Simulation summary

Calculations on Ca₅Pu₃N₈ (R-3m, #166) with r2SCAN yield a μ_0M_s of 0.49 T and a spin polarization ratio at the Fermi level of 100 %.
With HSE06, we obtain for Ba2UNpS6 (P21/c) a calculated direct band gap of 1.12 eV.
With r2SCAN, we obtain for Li12UN6 (R-3) an average Li Bader charge of 0.85 e, an average U Bader charge of 2.37 e and an average N Bader charge of -2.10 e.
Calculations on zinc orthoborate (P-1, #2) with r2SCAN yield an energy above the convex hull of 25 meV/atom, an atomization energy per atom of 5.16 eV per atom and a mass density of 4.19 g/cm^3.
With r2SCAN, we obtain for a chemically disordered alloy of Mn₃Ni₀.₂₅Cu₀.₇₅N (Pm-3m, #221) a cell volume per atom of 12.0 Å³ per atom.
Calculations on NiCoO₃ (P-1, #2) with r2SCAN+U yield a mass density of 6.02 g/cm^3 and an energy relative to competing phases of 65 meV/atom.
With r2SCAN, we obtain for TaCo₃Ga₂ (P-3m1, #164) a CIE L* of 75, a CIELAB a* of 1, a yellowness (b*) of -1 and a chroma (C*_ab) of 1.
With HSE06, we obtain for LiInSnCl6 (P-31c) a calculated direct band gap of 3.41 eV, a calculated E_g^SOC of 3.25 eV and a calculated lowest direct bandgap including spin-orbit interaction of 3.34 eV.
With r2SCAN, we obtain for Mg₆Rh₂Au (P-3m1, #164) an imaginary dielectric function ε_2 (interband only) at 3 eV of 12 and an imaginary dielectric function ε_2 (interband only) at 5 eV of 4.4.
Calculations on Ti2S (P-62m) with r2SCAN yield a mass density of 4.99 g/cm^3, an energy relative to competing phases of 158 meV/atom, an atomization energy per atom of 5.16 eV per atom and a DOS at the Fermi level of 0.94 per eV per atom. Measurements on Ti2S (Pnnm) find a density of 4.6 g/cm³.
With r2SCAN+rVV10, we obtain for Rb2BeSnTe4 (C2/c) an E_f of -0.73 eV per atom.
Calculations on FePtPaO₆ (P-31c, #163) with r2SCAN+U yield a largest on-site spin moment (sphere-integrated) of 4.02 μ_B, a splitting between spin-up and spin-down bands averaged over the top 1 eV of filled states of 0.026 eV, an average spin splitting in the lowest 1 eV of unoccupied states of 0.015 eV and an energy change from the most favourable altermagnetic order to the most favourable competing order of 5.9 meV per magnetic atom.
With AM05+SOC, we obtain for Ba₂MnNbO₆ (Fm-3m, #225) (non-spin-polarized) (remark: doubtful: it includes the strain energy of another functional's geometry) an E − E_FM (FM-initialized reference) of 759.8 meV per Mn atom.
Calculations on electrons in CsSn2Cl5 (I4/mcm) with r2SCAN with spin–orbit coupling yield a (PF/τ)_max (300 K) of 19 ×10¹⁰ W/(m K² s), a (PF/τ)_max (600 K) of 36 ×10¹⁰ W/(m K² s) and a (PF/τ)_max (900 K) of 52 ×10¹⁰ W/(m K² s).
Calculations on Sc₈PtCu₂ (C2/m, #12) with r2SCAN yield a G-modulus of 37.3 GPa, an E-modulus of 96.7 GPa, a Poisson ratio of 0.30, a mass density of 5.03 g/cm^3, a modulus of hydrostatic compression of 78.4 GPa and an A_U of 0.83.
Calculations on BaGaSb₃ (Cc, #9) with r2SCAN+rVV10 yield an effective mass of electrons at an angle of 17° to [10−1] of 0.37 m₀, a m_e*[010] of 0.41 m₀ and an effective mass of electrons at an angle of 20° to [101] of 0.51 m₀.